Computed values

BiInTe [Pnma, #62] / strained cells' levels (r2SCAN, without spin-orbit coupling) / electron deformation potential: 3.6 eV
Li2CaCeF8 [I-4, #82] / r2SCAN meta-GGA / elastic stiffness C16: 10.7 GPa
CsTaB2O6 [Pmn21, #31] / r2SCAN meta-GGA / centre wavenumber of the strongest Raman band: 168 cm^-1 / percent area of the most intense Raman band: 55 / Raman scattering efficiency S of the strongest mode: 650 ×10⁻⁹ per cm per sr / total Raman scattering efficiency S: 1200 ×10⁻⁹ per cm per sr / directionally averaged high-frequency permittivity: 3.21
beta-SO3 [P21/c], (100) surface / r2SCAN+rVV10 / γ_surf: 0.11 J/m2
AgMn2Te4 [Fd-3m, #227] / r2SCAN+rVV10 / shear modulus G: 11.2 GPa / Young's modulus: 31.5 GPa / lateral contraction ratio ν: 0.40 / ρ_calc: 6.33 g/cm^3 / K: 52.9 GPa / universal anisotropy index A^U: 0.57
Sr3Fe2O5 [Immm, #71] / r2SCAN+U / 1D u_rms(Sr) at 298 K: 0.076 Å / 1D u_rms(Fe) at 298 K: 0.071 Å / 1D u_rms(O) at 298 K: 0.089 Å
Cr6O11 [P-1, #2] / r2SCAN+U / plasma frequency ωp: 0.91 eV / root mean square (RMS) electron velocity on the Fermi surface: 1.02 ×10⁵ m/s / product of resistivity and mean free path: 66.2 ×10⁻¹⁶ Ω m² / minimum plasma energy ħω_p: 0.83 eV / ωp,max: 0.99 eV / product of resistivity and electron mean free path along the most favourable axis: 58.7 ×10⁻¹⁶ Ω m²
La10Sn4O3 [I4/mmm, #139] / r2SCAN meta-GGA / elastic stiffness C11: 127 GPa / elastic stiffness C12: 39.9 GPa / elastic stiffness C13: 44.1 GPa / elastic stiffness C33: 108 GPa / elastic stiffness C44: 25.7 GPa / elastic stiffness C66: 34.2 GPa
CoPS3 [C2/m] / DFT (PBEsol) / magnetic moment per atom: 0.00 μB/atom
CdZn6Te7 [R3m, #160] / PET-OMAD-S (machine-learned potential) / minimum optical phonon frequency ω_min at the Γ point (imaginary modes negative): 21.65 cm^-1 / orientation-averaged phonon thermal conductivity at room temperature: 6.993 W/m·K / lattice thermal conductivity perpendicular to the c axis at room temperature: 7.546 W/m·K / lattice contribution to the c-axis thermal conductivity at room temperature: 5.888 W/m·K / average lattice thermal conductivity of the isotopically pure crystal at room temperature: 7.188 W/m·K
ferroelectric LiTaO3 [R3c] / r2SCAN meta-GGA / density of states effective mass for electrons: 4.3 mₑ / 300 K effective density of conduction-band states NC: 2.3e+20 cm⁻³ / CB1–CB2 separation: 0.00 eV / mh*: 3.1 mₑ / hole density-of-states effective mass: 7.3 mₑ / effective density of states at the valence band edge at room temperature: 5e+20 cm⁻³
Li4MnIrO6 [C2, #5] / r2SCAN+U / separation of the two highest valence bands in the VBM spin channel: 0.19 eV
NaLiSc2Te4 [I-4, #82] / HSE06 hybrid DFT / ρ_calc: 3.598 g/cm^3 / avg. NN distance rNN: 2.832 Å / lattice parameter a: 6.802 Å / lattice parameter c: 12.57 Å / mean bond length between the Sc site and its 4 nearest neighbours: 2.788 Å
CaNiZn4 [P-6m2] / DFT (PBEsol) / K0: 86 GPa
Zr2Cu3Si [R-3m, #166], lattice fixed to that of Zr2Rh3Si / DFT (PBEsol) / electronic density of states near the Fermi level (within about 0.2 eV): 0.788 states/eV per atom / spin polarisation of the electronic states near the Fermi level: 0.97 % / highest spin magnetic moment among all atomic sites: 0.578 μB / directionally averaged bare plasma frequency: 3.526 eV / ab-plane unscreened plasma frequency: 3.305 eV / intraband plasma energy for polarisation parallel to the c axis: 3.931 eV
Ti2Ni3CuAl2 [P3m1, #156] / r2SCAN meta-GGA / Vzz at the Cu nucleus: -2.28 ×10²¹ V/m² / EFG asymmetry parameter η at the Cu site: 0.00 / unsigned quadrupole coupling constant (QCC) of Cu: 12.2 MHz / maximum copper nuclear quadrupole resonance (NQR) frequency: 6.08 MHz
Sr6ScGa(BO3)6 [R-3] / Boltzmann equation in r2SCAN / coherence fraction κC/(κP + κC) at room temperature from r2SCAN BTE calculations: 15.53 % / lattice thermal conductivity anisotropy ratio κ_max/κ_min at room temperature (BTE, r2SCAN): 1.34 / smallest eigenvalue of the κL tensor at room temperature (r2SCAN-BTE): 2.39 W/m·K / mean relative phonon linewidth at room temperature (BTE, r2SCAN): 2.16 % / average lattice thermal conductivity at room temperature (r2SCAN): 2.67 W/m·K
La3Mn2N5 [Immm] / PET-OMat-S (machine-learned potential) (remark: not the ground state) / heat of formation: -1.06 eV atom⁻¹
Ca3Gd4O9 [R3], neutral O vacancy, site 9b at 0.04 0.71 0.48, O-rich / r2SCAN meta-GGA (remark: Another defect let the crystal relax to a form that is 2 meV per atom lower, so the crystal is unstable at 0 K, and these numbers are for the undistorted form) / formation energy before relaxation: 6.74 eV / change in net magnetic moment: 0.0 μB
CaCu3O4 [Cmmm, #65], evaluated at temperature T = 300 K / r2SCAN meta-GGA / median speed of the phonons responsible for heat conduction along the easiest heat-flow direction: 3.2 km/s / median relaxation time of heat-carrying phonons along the highest-κ direction: 2.2 ps
Be2Ge2As3P [C2, #5], arsenic-site vacancy, 2a site at (0, 0.77, 0) / r2SCAN with HSE06 band edges / E_ZPL (hole capture, initial charge -1): 0.81 eV / E_rel (h⁺ capture at q = -1): 0.13 eV / mean phonon energy ħω for hole capture at q = -1: 32 meV / lower bound on the Huang–Rhys factor S for hole capture in charge state -1: 4.2 / classical NMP hole-capture barrier (initial charge state -1): 0.86 eV / luminescence peak if a centre of charge -1 captures a hole radiatively: 0.68 eV
LuRh4B4 [P42/nmc] / r2SCAN meta-GGA / electronic density of states at the Fermi level N(EF): 0.44 per eV per atom
ordered Sr0.5Ca0.5Zn5 [Pmmm, #47] / r2SCAN meta-GGA / unscreened Drude plasma energy: 5.82 eV / minimum unscreened plasma energy over polarizations: 5.25 eV / energy of the lowest plasmon mode: 11.55 eV / plasmonic quality factor −ε1/ε2 at 633 nm: 0.20 / solar absorptivity of the opaque material: 32 % / visible transmittance T_vis at a film thickness of 10 nm: 17 %
RhPd2Al2 [Cmmm, #65] / r2SCAN meta-GGA / energy width ΔE of the hyperbolic window: 0.00 eV / mean imaginary dielectric constant ε₂ due to interband transitions at wavelengths of 800 to 2500 nm: 25